Formula & Space group & Functional & Energy above the ground-state hull [meV/atom] & Cohesion energy [eV/atom] & Total DOS at the Fermi energy [per eV per atom] & Unenhanced Sommerfeld coefficient γ [mJ/(mol K²)] & D_calc [g/cc] \\
\hline
intermetallic Ti3NbFe & #12 & r2SCAN meta-GGA & 92 & 5.03 & 0.76 & 8.95 & 6.05 \\